monoclinic GeRh2Zr2 (C2/c) | r²SCAN | Drude plasma energy ħΩ_p: 2.53 eV | RMS Fermi velocity: 2.72 ×10⁵ m/s | ρ_0λ product: 22.7 ×10⁻¹⁶ Ω m² | lowest plasma frequency ω_p: 2.16 eV | maximum plasma energy ħω_p: 3.10 eV | figure of merit ρλ along the optimal transport axis: 15.8 ×10⁻¹⁶ Ω m²
tetragonal Bi5SiY8 (I-4) | r²SCAN+rVV10 | Drude plasma energy ħΩ_p: 1.55 eV | RMS Fermi velocity: 2.35 ×10⁵ m/s | ρ_0λ product: 53.0 ×10⁻¹⁶ Ω m² | lowest plasma frequency ω_p: 1.42 eV | maximum plasma energy ħω_p: 1.61 eV | figure of merit ρλ along the optimal transport axis: 50.2 ×10⁻¹⁶ Ω m²
hexagonal Ba2Ga3Zn6 (P-62m) | r²SCAN | Drude plasma energy ħΩ_p: 3.50 eV | RMS Fermi velocity: 4.73 ×10⁵ m/s | ρ_0λ product: 20.4 ×10⁻¹⁶ Ω m² | lowest plasma frequency ω_p: 2.45 eV | maximum plasma energy ħω_p: 4.98 eV | figure of merit ρλ along the optimal transport axis: 10.2 ×10⁻¹⁶ Ω m²
NiZn7 (Fm-3m) | r²SCAN | Drude plasma energy ħΩ_p: 7.75 eV | RMS Fermi velocity: 11.6 ×10⁵ m/s | ρ_0λ product: 9.81 ×10⁻¹⁶ Ω m²
Ba2NiCu2 (R-3m) | r²SCAN+rVV10 | Drude plasma energy ħΩ_p: 3.00 eV | RMS Fermi velocity: 2.80 ×10⁵ m/s | ρ_0λ product: 19.1 ×10⁻¹⁶ Ω m² | lowest plasma frequency ω_p: 2.52 eV | maximum plasma energy ħω_p: 3.21 eV | figure of merit ρλ along the optimal transport axis: 16.9 ×10⁻¹⁶ Ω m²
trigonal As2Cs3O6Sr (P-3m1) | r²SCAN | Drude plasma energy ħΩ_p: 0.87 eV | RMS Fermi velocity: 1.21 ×10⁵ m/s | ρ_0λ product: 85.1 ×10⁻¹⁶ Ω m² | lowest plasma frequency ω_p: 0.74 eV | maximum plasma energy ħω_p: 1.07 eV | figure of merit ρλ along the optimal transport axis: 59.4 ×10⁻¹⁶ Ω m²
tetragonal CuPt2Zn5 (I4/mmm) | r²SCAN | Drude plasma energy ħΩ_p: 7.73 eV | RMS Fermi velocity: 10.3 ×10⁵ m/s | ρ_0λ product: 8.72 ×10⁻¹⁶ Ω m² | lowest plasma frequency ω_p: 6.97 eV | maximum plasma energy ħω_p: 8.09 eV | figure of merit ρλ along the optimal transport axis: 7.99 ×10⁻¹⁶ Ω m²
monoclinic BaNi2 (P2_1/m) | r²SCAN+rVV10 | Drude plasma energy ħΩ_p: 2.47 eV | RMS Fermi velocity: 2.76 ×10⁵ m/s | ρ_0λ product: 25.4 ×10⁻¹⁶ Ω m² | lowest plasma frequency ω_p: 1.52 eV | maximum plasma energy ħω_p: 2.87 eV | figure of merit ρλ along the optimal transport axis: 18.5 ×10⁻¹⁶ Ω m²
1T-palladium disulfide | r²SCAN+rVV10 | Drude plasma energy ħΩ_p: 2.35 eV | RMS Fermi velocity: 3.60 ×10⁵ m/s | ρ_0λ product: 34.0 ×10⁻¹⁶ Ω m² | lowest plasma frequency ω_p: 2.35 eV | maximum plasma energy ħω_p: 2.36 eV | figure of merit ρλ along the optimal transport axis: 32.6 ×10⁻¹⁶ Ω m²
2H-gold | r²SCAN | Drude plasma energy ħΩ_p: 9.16 eV | RMS Fermi velocity: 14.3 ×10⁵ m/s | ρ_0λ product: 8.42 ×10⁻¹⁶ Ω m² | lowest plasma frequency ω_p: 9.13 eV | maximum plasma energy ħω_p: 9.17 eV | figure of merit ρλ along the optimal transport axis: 8.23 ×10⁻¹⁶ Ω m² [experiment: Au (Fm-3m): plasma energy = 8.89 eV (Drude fit to optical data)]
orthorhombic In3SnSr4 (Pmm2) | r²SCAN | Drude plasma energy ħΩ_p: 1.34 eV | RMS Fermi velocity: 2.95 ×10⁵ m/s | ρ_0λ product: 95.1 ×10⁻¹⁶ Ω m² | lowest plasma frequency ω_p: 0.67 eV | maximum plasma energy ħω_p: 2.02 eV | figure of merit ρλ along the optimal transport axis: 49.4 ×10⁻¹⁶ Ω m²
AgIrO3 (P-1) | r²SCAN | Drude plasma energy ħΩ_p: 0.75 eV | RMS Fermi velocity: 1.08 ×10⁵ m/s | ρ_0λ product: 107 ×10⁻¹⁶ Ω m² | lowest plasma frequency ω_p: 0.40 eV | maximum plasma energy ħω_p: 1.08 eV | figure of merit ρλ along the optimal transport axis: 52.5 ×10⁻¹⁶ Ω m²
orthorhombic Co5Sc12Sn (Immm) | r²SCAN | Drude plasma energy ħΩ_p: 1.60 eV | RMS Fermi velocity: 1.79 ×10⁵ m/s | ρ_0λ product: 39.6 ×10⁻¹⁶ Ω m² | lowest plasma frequency ω_p: 1.25 eV | maximum plasma energy ħω_p: 2.02 eV | figure of merit ρλ along the optimal transport axis: 28.1 ×10⁻¹⁶ Ω m²
orthorhombic Ni3Pt (Pnma) | r²SCAN | Drude plasma energy ħΩ_p: 5.06 eV | RMS Fermi velocity: 3.97 ×10⁵ m/s | ρ_0λ product: 9.74 ×10⁻¹⁶ Ω m² | lowest plasma frequency ω_p: 4.49 eV | maximum plasma energy ħω_p: 5.44 eV | figure of merit ρλ along the optimal transport axis: 8.42 ×10⁻¹⁶ Ω m²
tetragonal AuIn4Sr5 (P4/mmm) | r²SCAN | Drude plasma energy ħΩ_p: 4.89 eV | RMS Fermi velocity: 7.21 ×10⁵ m/s | ρ_0λ product: 16.0 ×10⁻¹⁶ Ω m² | lowest plasma frequency ω_p: 4.37 eV | maximum plasma energy ħω_p: 5.12 eV | figure of merit ρλ along the optimal transport axis: 14.4 ×10⁻¹⁶ Ω m²
rhombohedral AgMg4Pd3 (R-3m) | r²SCAN | Drude plasma energy ħΩ_p: 7.54 eV | RMS Fermi velocity: 10.3 ×10⁵ m/s | ρ_0λ product: 9.18 ×10⁻¹⁶ Ω m² | lowest plasma frequency ω_p: 7.27 eV | maximum plasma energy ħω_p: 7.67 eV | figure of merit ρλ along the optimal transport axis: 8.96 ×10⁻¹⁶ Ω m²